r2SCAN predicts that TiTaAlN [P-6m2] has a cell volume per atom of 13.4 Å^3/atom.